{"compound": "ordered In0.125Ga0.875N", "space_group": "Cm", "system": "Ga self-interstitial, in equilibrium with the competing phases the host would decompose into", "method": "r2SCAN with HSE06 band edges", "formation energy with Fermi level in mid gap [eV]": 5.54}
{"compound": "Pu3Co", "space_group": "Cmcm", "method": "r2SCAN", "unscreened plasma energy of free electrons [eV]": 1.47, "least unscreened plasma energy over polarisations [eV]": 1.27, "lowest plasmon [eV]": 12.74, "plasmonic quality −ε1/ε2 at 633 nm": 0.18, "sunlight absorbed by an opaque piece [%]": 37, "daylight through a 10 nm film [%]": 18}
{"compound": "Ag2AlBSe4", "space_group": "I-4", "system": "Si substitutional on B", "method": "DD-RSH-CAM", "transition level above valence band (+1/-1) [eV]": 2.31, "transition level below conduction band (+1/-1) [eV]": 0.48}
{"compound": "Y2In", "space_group": "Cmcm", "method": "r2SCAN", "nearest neighbours (Y–In) [Å]": 3.17}
{"compound": "Ni9GaAs2", "space_group": "P4/mmm", "method": "r2SCAN", "field gradient Vzz (Ga) [×10²¹ V/m²]": 0.06, "field gradient's asymmetry (Ga)": 0.00, "quadrupole coupling size (Ga) [MHz]": 0.259, "highest NQR line (Ga) [MHz]": 0.129, "field gradient Vzz (As) [×10²¹ V/m²]": 0.67, "field gradient's asymmetry (As)": 0.00}
{"compound": "C4MnNS5", "space_group": "C2/c", "system": "1 GPa", "method": "r2SCAN+rVV10", "remark": "doubtful", "electron effective mass [electron masses]": 2.27}
{"compound": "Mg2CdO3", "space_group": "Cc", "system": "conduction-band electrons", "method": "r2SCAN+SOC", "Seebeck coefficient at 300 K (doping 1e+18 per cm³) [μV/K]": -347, "Seebeck coefficient at 300 K (doping 1e+19 per cm³) [μV/K]": -163, "Seebeck coefficient at 300 K (doping 1e+20 per cm³) [μV/K]": -46}
{"compound": "Co16Si7BP8", "space_group": "P1", "method": "r2SCAN", "density [g/cm³]": 6.53, "energy above competing phases [meV/atom]": 36, "cohesive energy [eV/atom]": 4.89, "states at Fermi level [per eV per atom]": 0.18}
{"compound": "Au6Ga2Al", "space_group": "C2/m", "method": "r2SCAN", "volume [Å³ per atom]": 17.8}
{"compound": "BaMg2Bi2", "space_group": "P-3m1", "method": "r2SCAN+rVV10 and r2SCAN", "electron Frohlich coupling": 0.614, "electron polaron binding [meV]": 12, "electron polaron mass [m_e]": 0.37, "hole Frohlich coupling": 0.511, "hole polaron binding [meV]": 9.7, "hole polaron mass [m_e]": 0.36}
{"compound": "Sr2LaRh4Sn3", "space_group": "P-4m2", "method": "r2SCAN", "formation energy [eV per atom]": -0.71}
{"compound": "LiAl(SO3)2·10H2O", "space_group": "P1", "method": "r2SCAN+rVV10", "density [g/cm³]": 2.00}
{"compound": "Ni2Ag2In5Bi", "space_group": "P3m1", "system": "2 GPa", "method": "LDA", "volume [Å³ per atom]": 19.7}
{"compound": "YMnO4", "space_group": "I4_1/amd", "method": "HSE06", "sizes of the largest moments within atomic spheres (Mn) [μB]": 1.55}
{"compound": "MgHfRh2", "space_group": "Fm-3m", "method": "r2SCAN", "formation energy [eV per atom]": -0.91}
{"compound": "CsRbMgBr4", "space_group": "P21/m", "method": "r2SCAN+rVV10", "field gradient Vzz (Cs) [×10²¹ V/m²]": 2.33, "field gradient's asymmetry (Cs)": 0.93, "quadrupole coupling size (Cs) [MHz]": 0.193, "highest NQR line (Cs) [MHz]": 0.038, "field gradient Vzz (Rb) [×10²¹ V/m²]": -3.13, "field gradient's asymmetry (Rb)": 0.54}
{"compound": "Bi2InTe4", "space_group": "R-3m", "method": "r2SCAN+rVV10", "exfoliation energy [meV/Å²]": 20.8, "exfoliation energy without the dispersion term [meV/Å²]": 5.88}
{"compound": "NaZnVF6", "space_group": "P-31c", "method": "r2SCAN+SOC", "spin magnetisation [T]": 0.20}
{"compound": "K3NaNp2O9", "space_group": "P-3m1", "method": "r2SCAN shifted to the HSE06 gap", "onset of direct absorption at 1 per μm [eV]": 3.40, "calculated onset above band gap [eV]": 0.57, "onset of direct absorption at 10 per μm [eV]": 3.68, "direct absorption at 589 nm [per μm]": 0.00, "efficiency of an ideal solar cell 0.5 μm thick by direct absorption [%]": 1.9}
{"compound": "Zr5Ga2C3", "space_group": "R-3m", "method": "r2SCAN", "shear modulus [GPa]": 105, "Young's modulus [GPa]": 253}
{"compound": "La3RhZn", "space_group": "Fmmm", "method": "r2SCAN", "calculated band gap [eV]": 0.00}
{"compound": "V3FeRu4", "space_group": "R-3m", "system": "99Ru Mössbauer spectrum", "method": "r2SCAN", "mean isomer shift against Ru metal [mm/s]": 0.02}
{"compound": "Mn5S6", "space_group": "P-31c", "method": "r2SCAN", "nearest neighbours (Mn–S) [Å]": 2.48}
{"compound": "AlGa3N3As", "space_group": "Cm", "method": "r2SCAN", "density of states within about 0.4 eV of the Fermi level [states/eV per atom]": 0.052, "highest zone-centre vibration of the computed cell [cm⁻¹]": 603.2, "energy of mixing from Ga4N3As and Al4N3As in the Cm structure [meV/atom]": -5.819}
{"compound": "SrRuO3", "space_group": "P6_3/mmc", "system": "99Ru Mössbauer spectrum", "method": "r2SCAN", "isomer shift against Ru metal (Ru) [mm/s]": -0.24, "quadrupole coupling (Ru) [mm/s]": 0.59, "field gradient Vzz (Ru) [×10²¹ V/m²]": 7.57, "field gradient's asymmetry (Ru)": 0.00}
{"compound": "Ga2TeSe2", "space_group": "I4_1md", "system": "Te self-interstitial", "method": "HSE06", "remark": "further charges may be stable", "transition level above valence band (+2/0) [eV]": 0.37, "transition level below conduction band (+2/0) [eV]": 2.15, "transition level above valence band (0/-2) [eV]": 2.42, "transition level below conduction band (0/-2) [eV]": 0.11}
{"compound": "Sc2Ga", "space_group": "P6_3/mmc", "method": "r2SCAN", "mean Bader charge (Sc) [e]": 1.24, "mean Bader charge (Ga) [e]": -2.47}
{"compound": "Ag7Se3S", "space_group": "Cm", "method": "r2SCAN", "mean Bader basin volume (Ag) [Å³]": 20.4, "mean Bader basin volume (Se) [Å³]": 25.6, "mean Bader basin volume (S) [Å³]": 22.6}
{"compound": "La3GaO6", "space_group": "Cmc21", "method": "r2SCAN", "electrons per atom (filled shells, La 5d)": 1.1, "band centre from the valence band top (filled shells, La 5d) [eV]": -1.79, "electrons per atom (filled shells, La 4f)": 0.2, "band centre from the valence band top (filled shells, La 4f) [eV]": -0.91, "electrons per atom (filled shells, Ga 4s)": 0.5, "band centre from the valence band top (filled shells, Ga 4s) [eV]": -4.65}
{"compound": "Pt7Pd", "space_group": "Fm-3m", "system": "6 GPa", "method": "EAM (force field)", "volume [Å³ per atom]": 14.7}
{"compound": "H interstitial at the interface between TiN(111) and 4H-SiC(0001)", "system": "3.05 x 10^14 cm^-2", "method": "r2SCAN", "remark": "the contact is strongly strained; an idealized interface; this method failed its lab check on Si and Ge", "energy relative to the main interface site (as an interstitial, in the interior of 4H-SiC) [eV]": 1.99, "energy relative to the main interface site (as an interstitial, in the interface) [eV]": 0.00, "energy relative to the main interface site (as an interstitial, in the interior of TiN) [eV]": 1.12}
{"compound": "BaSnGe3O9", "space_group": "P-6c2", "method": "r2SCANh", "calculated band gap [eV]": 4.71}